Calculated properties

Calculations on YPd2Ag (space group Fm-3m) with r²SCAN yield an average Bader charge of Y of 1.77 e, an average Bader charge of Pd of -0.76 e and an average Bader charge of Ag of -0.24 e.